Calculated properties

[r2SCAN] monoclinic Y₅Sc₄Mg (space group P2/m): elastic constant (C46) = 0.3 GPa
[r2SCAN] tetragonal Ca₂LaMg (space group I4/mmm): elastic constant (C11) = 47.8 GPa, elastic constant (C12) = 7.3 GPa, elastic constant (C13) = 18.9 GPa, elastic constant (C33) = 31.0 GPa, elastic constant (C44) = 23.7 GPa, elastic constant (C66) = 14.2 GPa
[r²SCAN+rVV10] triclinic C₁₂H₂₂CoN₄O₆ (space group P1̄): elastic constant (C11) = 42.5 GPa, elastic constant (C12) = 10.0 GPa, elastic constant (C13) = 12.1 GPa, elastic constant (C22) = 35.0 GPa, elastic constant (C23) = 7.3 GPa, elastic constant (C33) = 27.8 GPa
[r2SCAN] tetragonal BaMgSi (space group P4/nmm): elastic constant (C11) = 82.5 GPa, elastic constant (C12) = 10.2 GPa, elastic constant (C13) = 22.6 GPa, elastic constant (C33) = 52.6 GPa, elastic constant (C44) = 20.8 GPa, elastic constant (C66) = 38.5 GPa
[r2SCAN] NbB (space group Pnma): elastic constant (C44) = 200 GPa, elastic constant (C55) = 211 GPa, elastic constant (C66) = 254 GPa
[r2SCAN] monoclinic AuO (space group C2/c): elastic constant (C44) = 43.3 GPa, elastic constant (C55) = 43.9 GPa, elastic constant (C66) = 9.6 GPa, elastic constant (C15) = 19.7 GPa, elastic constant (C25) = 2.3 GPa, elastic constant (C35) = -12.6 GPa
[r2SCAN] monoclinic YNi₉Si₃ (space group C2/m): elastic constant (C46) = -3.9 GPa
[r2SCAN] orthorhombic Ir₂CoSi (space group Cmcm): elastic constant (C44) = 119 GPa, elastic constant (C55) = 114 GPa, elastic constant (C66) = 77.6 GPa
[r²SCAN+U] triclinic La₄MgTi₃O₁₂ (space group P1̄): elastic constant (C45) = -0.4 GPa, elastic constant (C46) = 5.3 GPa, elastic constant (C56) = 6.4 GPa
[r2SCAN] tetragonal Mg₃In₅ (space group I4/mmm): elastic constant (C11) = 62.5 GPa, elastic constant (C12) = 37.7 GPa, elastic constant (C13) = 33.3 GPa, elastic constant (C33) = 80.8 GPa, elastic constant (C44) = 14.2 GPa, elastic constant (C66) = 18.2 GPa
[r2SCAN] rhombohedral Ca₂LaBiO₆ (space group R3̄): elastic constant (C15) = -8.1 GPa
[r2SCAN] Ag2Zn7Ga2 (space group C2/m): elastic constant (C11) = 86.9 GPa, elastic constant (C12) = 69.8 GPa, elastic constant (C13) = 78.5 GPa, elastic constant (C22) = 146 GPa, elastic constant (C23) = 47.7 GPa, elastic constant (C33) = 109 GPa
[r2SCAN] CaZnOS (space group Cmc21): elastic constant (C44) = 34.2 GPa, elastic constant (C55) = 29.7 GPa, elastic constant (C66) = 43.3 GPa
[r2SCAN] VMnNiPt (space group Pmmm): elastic constant (C11) = 244 GPa, elastic constant (C12) = 141 GPa, elastic constant (C13) = 137 GPa, elastic constant (C22) = 248 GPa, elastic constant (C23) = 130 GPa, elastic constant (C33) = 318 GPa
[r²SCAN+rVV10] rhombohedral CoGeTe₃ (space group R3̄): elastic constant (C15) = -4.0 GPa
[r2SCAN] orthorhombic DyCoSi (space group Pnma): elastic constant (C11) = 213 GPa, elastic constant (C12) = 46.2 GPa, elastic constant (C13) = 84.9 GPa, elastic constant (C22) = 203 GPa, elastic constant (C23) = 64.0 GPa, elastic constant (C33) = 102 GPa